Computed values

compound  space group  case  functional  remark  result  experiment
Au2O3(010)/Si(110) heterojunction  -  -  r2SCAN+rVV10 with HSE06 band edges  -  valence offset (film less substrate) -1.27 eV; conduction offset (film less substrate) 0.115 eV  -
cubic MnNiRhGa  F-43m  -  r²SCAN  -  unscreened plasma energy of free electrons 5.64 eV; lowest plasmon 14.86 eV; plasmonic quality −ε1/ε2 at 633 nm 0.03; sunlight absorbed by an opaque piece 44 %; daylight through a 10 nm film 31 %; mean interband ε2 from 800 to 2500 nm 16  -
tetragonal Ruddlesden-Popper Sr3Hf2O7  -  -  HSE06  -  calculated least direct gap 5.48 eV; calculated band gap with spin-orbit coupling 5.25 eV; calculated least direct gap with spin-orbit coupling 5.40 eV  -
CuZn(SO4)2  P21/c  -  r²SCAN  -  highest phonon frequency 1256 cm-1; highest longitudinal phonon frequency at gamma 1255 cm-1; mean phonon frequency 492 cm-1; Debye temperature of the mean phonon frequency 944 K; widest phonon gap 239 cm-1; zero point energy 91.5 meV/atom  -
rhombohedral TaRu2CrN4  R3m  -  HSE06  -  calculated band gap 0.00 eV  -
tetragonal NdRu2Si2  I4/mmm  -  r²SCAN  -  colour CIELAB (L*) 75; colour CIELAB (a*) -4; colour CIELAB (b*) 11; colour CIELAB (C*) 12  -
MnHf4S8  F-43m  -  r2SCAN+rVV10  -  net magnetic moment 0.00 μB/atom  -
IrPtZn2  P4/mmm  -  r²SCAN  -  elastic constant (C11) 341 GPa; elastic constant (C12) 127 GPa; elastic constant (C13) 190 GPa; elastic constant (C33) 249 GPa; elastic constant (C44) 116 GPa; elastic constant (C66) 69.5 GPa  -
Ag2ZnSnSTe3  Cm  -2% biaxial strain in the (001) plane  r²SCAN  -  volume 29.1 Å³/atom  -
tetragonal Pd9Zn2Sb  P4/mmm  -  r²SCAN  -  mean Bader basin volume (Pd) 15.8 Å³; mean Bader basin volume (Zn) 11.3 Å³; mean Bader basin volume (Sb) 16.6 Å³  -
LaOF(101) with a β-W(111) overlayer  -  -  r2SCAN+rVV10  this method failed a lab check: work of separation  work of separation 2.15 J/m²  -
monoclinic Cd3ZnSe3Te  Pm  (010)-plane biaxial strain: -0.8%  HSE06  -  calculated smallest direct gap 1.625 eV; energy relative to the unstrained cell 0.887 meV/atom; mean in-plane stress, positive in tension -0.611 GPa  -
orthorhombic CaSe2O5  Pbca  vacant O site (VO), 8c position, (x, y, z) = (0.24, 0.13, 0.77)  r2SCAN with HSE06 band edges  further charges may be stable  transition level above valence band (+2/+1) 1.25 eV; transition level below conduction band (+2/+1) 3.65 eV; transition level above valence band (+1/0) 1.50 eV; transition level below conduction band (+1/0) 3.40 eV  -
Pt3O4  Pm-3n  -  r²SCAN  -  wavelength (dip in reflectance) 630 nm; reflectance (dip in reflectance) 17 %  -
tetragonal CoNi9Ge2  P4/mmm  -  r²SCAN  metallic, and in good metals electrons carry most of the heat  bulk over shear modulus 2.18; longitudinal sound speed 6.09 km/s; transverse sound speed 3.25 km/s; mean sound speed 3.63 km/s; Debye temperature 487 K; minimum lattice thermal conductivity 1.4 W/(m K)  -
triclinic Tl2SiS3  P-1  -  r2SCAN+rVV10  -  field gradient Vzz (Si) -2.71 ×10²¹ V/m²; field gradient's asymmetry (Si) 0.88  -
orthorhombic EuAg  Pnma  -  r²SCAN  -  unscreened plasma energy of free electrons 3.07 eV; least unscreened plasma energy over polarisations 2.81 eV; lowest plasmon 9.64 eV; plasmonic quality −ε1/ε2 at 633 nm 0.62; sunlight absorbed by an opaque piece 39 %; daylight through a 10 nm film 40 %  -
orthorhombic KRhGeO4  Imma  -  r²SCAN  -  energy above hull 171 meV/atom; cohesive energy 4.48 eV/atom; density 5.37 g/cm³  -
Mo2O5  Pmmn  -  r2SCAN+U+rVV10  -  rms displacement along one axis at 0 K (Mo) 0.032 Å; rms displacement along one axis at 0 K (O) 0.059 Å  -
rhombohedral Fr2LiAl3F12  R-3m  -  r²SCAN  -  energy above hull 0.0 meV/atom; density 5.06 g/cm³; formation energy with spin-orbit coupling -3.659 eV/atom  -
orthorhombic RhPdPtSn  Pmmm  -  r²SCAN  -  plasma frequency 3.93 eV; rms Fermi velocity 3.05 ×10⁵ m/s; resistivity times mean free path 10.5 ×10⁻¹⁶ Ω m²; lowest plasma frequency 3.75 eV; highest plasma frequency 4.04 eV; resistivity times mean free path along best axis 10.4 ×10⁻¹⁶ Ω m²  -
V11Ga  Immm  -  r²SCAN  -  resistivity times mean free path along worst axis 18.4 ×10⁻¹⁶ Ω m²  -
trigonal BaMg2O3  P-3m1  -  r²SCAN  -  net magnetic moment 0.00 μB/atom  -
tetragonal LiTl2CuSe4  I-4  -  r2SCAN+rVV10  -  volume 26.0 Å³/atom  -
tetragonal ScIr4ZnGa2  P4/mmm  -  r²SCAN  metallic, and in good metals electrons carry most of the heat  bulk over shear modulus 2.20; longitudinal sound speed 4.96 km/s; transverse sound speed 2.64 km/s; mean sound speed 2.95 km/s; Debye temperature 362 K; minimum lattice thermal conductivity 0.97 W/(m K)  -
tetragonal RbTlCaI4  I4mm  -  r2SCAN+rVV10  -  band centre from the valence band top (filled shells, I 5p) -1.14 eV  -
CaAuZn  Pnma  -  r²SCAN  -  formation energy -0.66 eV/atom  -
β-Hg  -  -  vdW-DF-cx  -  density 13.54 g/cm³; states at Fermi level 0.214 per eV per atom  density 14.77 g/cm³ (β, tetragonal, from X-ray lattice constants)
tetragonal Rb2CdSiTe4  I-42m  -  r2SCAN+rVV10  -  electron density of states mass 0.38 m_e; effective density of conduction states at 300 K 5.8e+18 per cm³; distance to the next conduction band 2.07 eV; hole mass 0.92 m_e; hole density of states mass 2.6 m_e; effective density of valence states at 300 K 1.1e+20 per cm³  -
rhombohedral Ti6GeN  R-3m  -  r²SCAN  -  plasma frequency 2.43 eV; rms Fermi velocity 2.74 ×10⁵ m/s; resistivity times mean free path 24.4 ×10⁻¹⁶ Ω m²; lowest plasma frequency 2.12 eV; highest plasma frequency 2.94 eV; resistivity times mean free path along best axis 17.3 ×10⁻¹⁶ Ω m²  -
hexagonal NdPO4  -  at T = 600 K  r²SCAN  -  cubic forces at classical thermal displacements percent of harmonic 18; four phonon percent of heat carrying phonons scattering 14; tunnelling percent of conductivity 14  -
(11-20)-oriented rhombohedral ScNi6Ge4 surface  R-3m  -  r²SCAN  -  work function 4.44 eV  -